Simulation summary

Crystal, Space group, System, Method, Remark, Result
Ba3NF3, P21/m, n-type conduction, r2SCAN + spin-orbit coupling, -, maximum PF/τ at 300 K 6.5 ×10¹⁰ W/(m K² s); maximum PF/τ at 600 K 15 ×10¹⁰ W/(m K² s); maximum PF/τ at 900 K 26 ×10¹⁰ W/(m K² s)
normal spinel Mg2TiO4, -, hole carriers, r2SCAN + spin-orbit coupling, -, maximum PF/τ at 300 K 45 ×10¹⁰ W/(m K² s); maximum PF/τ at 600 K 50 ×10¹⁰ W/(m K² s); maximum PF/τ at 900 K 49 ×10¹⁰ W/(m K² s)
InTaO4, C2/m, holes, r2SCAN + spin-orbit coupling, -, maximum PF/τ at 300 K 11 ×10¹⁰ W/(m K² s); maximum PF/τ at 600 K 22 ×10¹⁰ W/(m K² s); maximum PF/τ at 900 K 30 ×10¹⁰ W/(m K² s)
alpha-AuSe, C2/m, holes, r2SCAN + spin-orbit coupling, "The undoped crystal's own electrons and holes change the coefficient by 10 μV/K or more up to 10²¹ per cm³ at 300 K, up to 10²¹ at 600 K and up to 10²¹ at 900 K, and the second set's often at heavier doping and lower temperature too. Those values, of which some even have their sign reversed, hang on the overlap, and on giving electrons and holes the same relaxation time. r2SCAN can close a real gap. HSE06 gives these bands no gap", maximum PF/τ at 900 K 0.61 ×10¹⁰ W/(m K² s)
nadorite (PbSbO2Cl), -, hole carriers, HSE06 + spin-orbit coupling, -, maximum PF/τ at 300 K 8.2 ×10¹⁰ W/(m K² s); maximum PF/τ at 600 K 18 ×10¹⁰ W/(m K² s); maximum PF/τ at 900 K 28 ×10¹⁰ W/(m K² s)
La2HfN2S2, I4/mmm, electrons, r2SCAN + spin-orbit coupling, "The undoped crystal's own electrons and holes change the coefficient by 10 μV/K or more up to 10¹⁸ per cm³ at 900 K, and the second set's often at heavier doping and lower temperature too. Those values hang on the gap, and on giving electrons and holes the same relaxation time. r2SCAN usually makes a gap too narrow. HSE06 gives these bands a gap of 1.62 eV", maximum PF/τ at 300 K 8.0 ×10¹⁰ W/(m K² s); maximum PF/τ at 600 K 24 ×10¹⁰ W/(m K² s); maximum PF/τ at 900 K 46 ×10¹⁰ W/(m K² s)
ε-InSe, -, n-type conduction, r2SCAN + spin-orbit coupling, -, maximum PF/τ at 300 K 1.4 ×10¹⁰ W/(m K² s); maximum PF/τ at 600 K 3.7 ×10¹⁰ W/(m K² s)
CsSH, I4/m, n-type conduction, HSE06 + spin-orbit coupling, -, peak τ-scaled power factor σS²/τ at 300 K under the constraint abs(S) ≥ 100 μV K⁻¹ 4.0 ×10¹⁰ W/(m K² s); peak τ-scaled power factor σS²/τ at 600 K under the constraint abs(S) ≥ 100 μV K⁻¹ 18 ×10¹⁰ W/(m K² s); peak τ-scaled power factor σS²/τ at 900 K under the constraint abs(S) ≥ 100 μV K⁻¹ 40 ×10¹⁰ W/(m K² s)
Ir4Si5, P21/m, n-type conduction, HSE06 + spin-orbit coupling, -, maximum PF/τ at 300 K 0.070 ×10¹⁰ W/(m K² s); maximum PF/τ at 600 K 0.18 ×10¹⁰ W/(m K² s); maximum PF/τ at 900 K 0.28 ×10¹⁰ W/(m K² s)
Rb3TiF7, P4/mbm, electrons, HSE06 + spin-orbit coupling, "The electrons are so heavy that they may hop rather than move in bands, which the calculation assumes", maximum PF/τ at 300 K 1.3 ×10¹⁰ W/(m K² s); maximum PF/τ at 600 K 0.83 ×10¹⁰ W/(m K² s); maximum PF/τ at 900 K 0.59 ×10¹⁰ W/(m K² s)
K3ScSi2O7, P63/mmc, n-type conduction, HSE06 + spin-orbit coupling, -, maximum PF/τ at 300 K 3.2 ×10¹⁰ W/(m K² s); maximum PF/τ at 600 K 8.8 ×10¹⁰ W/(m K² s)
Cu3AsO4, I-42m, hole carriers, r2SCAN + spin-orbit coupling, "The undoped crystal's own electrons and holes change the coefficient by 10 μV/K or more up to 10²¹ per cm³ at 300 K, up to 10²¹ at 600 K and up to 10²¹ at 900 K, and the second set's often at heavier doping and lower temperature too. Those values, of which some even have their sign reversed, hang on the overlap, and on giving electrons and holes the same relaxation time. r2SCAN can close a real gap. HSE06 gives these bands a gap of 0.39 eV", maximum PF/τ at 300 K 0.42 ×10¹⁰ W/(m K² s)
CaAlTaO5, C2/c, holes, HSE06 + spin-orbit coupling, -, maximum PF/τ at 300 K 12 ×10¹⁰ W/(m K² s); maximum PF/τ at 600 K 22 ×10¹⁰ W/(m K² s); maximum PF/τ at 900 K 28 ×10¹⁰ W/(m K² s)
SrYAuTe3, P21/m, n-type conduction, HSE06 + spin-orbit coupling, -, maximum PF/τ at 300 K 3.4 ×10¹⁰ W/(m K² s); maximum PF/τ at 600 K 9.8 ×10¹⁰ W/(m K² s); maximum PF/τ at 900 K 18 ×10¹⁰ W/(m K² s)
BeZnGe2As4, I-42m, n-type conduction, r2SCAN + spin-orbit coupling, "The undoped crystal's own electrons and holes change the coefficient by 10 μV/K or more up to 10¹⁸ per cm³ at 300 K, up to 10¹⁹ at 600 K and up to 10¹⁹ at 900 K, and the second set's often at heavier doping and lower temperature too. Those values hang on the gap, and on giving electrons and holes the same relaxation time. r2SCAN can close a real gap. HSE06 gives these bands a gap of 0.37 eV", maximum PF/τ at 300 K 2.8 ×10¹⁰ W/(m K² s); maximum PF/τ at 600 K 12 ×10¹⁰ W/(m K² s); maximum PF/τ at 900 K 26 ×10¹⁰ W/(m K² s)
4H-ZnSe, P63mc, n-type conduction, HSE06 + spin-orbit coupling, -, maximum PF/τ at 300 K 1.5 ×10¹⁰ W/(m K² s); maximum PF/τ at 600 K 4.1 ×10¹⁰ W/(m K² s); maximum PF/τ at 900 K 7.3 ×10¹⁰ W/(m K² s)
Tl2AlF5, Cmcm, electrons, r2SCAN + spin-orbit coupling, -, peak τ-scaled power factor σS²/τ at 300 K under the constraint abs(S) ≥ 100 μV K⁻¹ 6.0 ×10¹⁰ W/(m K² s)
MgB4, Pnma, electrons, HSE06 + spin-orbit coupling, -, maximum PF/τ at 300 K 20 ×10¹⁰ W/(m K² s); maximum PF/τ at 600 K 47 ×10¹⁰ W/(m K² s); maximum PF/τ at 900 K 71 ×10¹⁰ W/(m K² s)
IrPTe, P213, n-type conduction, HSE06 + spin-orbit coupling, -, peak τ-scaled power factor σS²/τ at 900 K under the constraint abs(S) ≥ 100 μV K⁻¹ 18 ×10¹⁰ W/(m K² s)
ordered Na0.5Li1.5Si3, Pnma, n-type conduction, HSE06 + spin-orbit coupling, -, maximum PF/τ at 300 K 15 ×10¹⁰ W/(m K² s); maximum PF/τ at 600 K 30 ×10¹⁰ W/(m K² s); maximum PF/τ at 900 K 45 ×10¹⁰ W/(m K² s)
BaAl2P2, P21/c, hole carriers, r2SCAN + spin-orbit coupling, "The undoped crystal's own electrons and holes change the coefficient by 10 μV/K or more up to 10¹⁸ per cm³ at 900 K, and the second set's often at heavier doping and lower temperature too. Those values hang on the gap, and on giving electrons and holes the same relaxation time. r2SCAN usually makes a gap too narrow. HSE06 gives these bands a gap of 1.56 eV", maximum PF/τ at 600 K 19 ×10¹⁰ W/(m K² s); maximum PF/τ at 900 K 25 ×10¹⁰ W/(m K² s)
TiGeO3, I4/m, hole carriers, r2SCAN+U + spin-orbit coupling, -, maximum PF/τ at 300 K 6.6 ×10¹⁰ W/(m K² s); maximum PF/τ at 600 K 18 ×10¹⁰ W/(m K² s)
Ba2ZnO3, C2/c, n-type conduction, HSE06 + spin-orbit coupling, -, maximum PF/τ at 900 K 24 ×10¹⁰ W/(m K² s)
alpha-B, R-3m, n-type conduction, HSE06 + spin-orbit coupling, -, maximum PF/τ at 300 K 33 ×10¹⁰ W/(m K² s); maximum PF/τ at 600 K 78 ×10¹⁰ W/(m K² s); maximum PF/τ at 900 K 120 ×10¹⁰ W/(m K² s)
Sr3Y(BO3)3, R-3, hole carriers, r2SCAN + spin-orbit coupling, "The holes are so heavy that they may hop rather than move in bands, which the calculation assumes", maximum PF/τ at 300 K 8.9 ×10¹⁰ W/(m K² s); maximum PF/τ at 600 K 8.3 ×10¹⁰ W/(m K² s); maximum PF/τ at 900 K 7.4 ×10¹⁰ W/(m K² s)
Pd2GeO6, C2/m, electrons, r2SCAN + spin-orbit coupling, -, maximum PF/τ at 300 K 9.4 ×10¹⁰ W/(m K² s); maximum PF/τ at 600 K 30 ×10¹⁰ W/(m K² s); maximum PF/τ at 900 K 49 ×10¹⁰ W/(m K² s)
CsDyS2, R-3m, hole carriers, HSE06 hybrid DFT, -, maximum PF/τ at 300 K 11 ×10¹⁰ W/(m K² s); maximum PF/τ at 600 K 34 ×10¹⁰ W/(m K² s); maximum PF/τ at 900 K 59 ×10¹⁰ W/(m K² s)
Cu3TaSe2S2, Cmm2, holes, r2SCAN + spin-orbit coupling, -, maximum PF/τ at 300 K 14 ×10¹⁰ W/(m K² s); maximum PF/τ at 600 K 37 ×10¹⁰ W/(m K² s); maximum PF/τ at 900 K 54 ×10¹⁰ W/(m K² s)
AgMoO3F, P21/m, holes, r2SCAN + spin-orbit coupling, -, maximum PF/τ at 300 K 32 ×10¹⁰ W/(m K² s); maximum PF/τ at 600 K 46 ×10¹⁰ W/(m K² s); maximum PF/τ at 900 K 44 ×10¹⁰ W/(m K² s)
CsHSO4, P21/c, hole carriers, HSE06 + spin-orbit coupling, "The holes are so heavy that they may hop rather than move in bands, which the calculation assumes", maximum PF/τ at 300 K 3.2 ×10¹⁰ W/(m K² s); maximum PF/τ at 600 K 3.1 ×10¹⁰ W/(m K² s); maximum PF/τ at 900 K 2.6 ×10¹⁰ W/(m K² s)
LuAlO3, Pnma, n-type conduction, HSE06 + spin-orbit coupling, -, peak τ-scaled power factor σS²/τ at 300 K under the constraint abs(S) ≥ 100 μV K⁻¹ 2.7 ×10¹⁰ W/(m K² s)
BeGeAsP, Cc, hole carriers, r2SCAN + spin-orbit coupling, "The undoped crystal's own electrons and holes change the coefficient by 10 μV/K or more up to 10¹⁸ per cm³ at 900 K, and the second set's often at heavier doping and lower temperature too. Those values hang on the gap, and on giving electrons and holes the same relaxation time. r2SCAN usually makes a gap too narrow. HSE06 gives these bands a gap of 1.33 eV", peak τ-scaled power factor σS²/τ at 300 K under the constraint abs(S) ≥ 100 μV K⁻¹ 7.9 ×10¹⁰ W/(m K² s); peak τ-scaled power factor σS²/τ at 600 K under the constraint abs(S) ≥ 100 μV K⁻¹ 33 ×10¹⁰ W/(m K² s)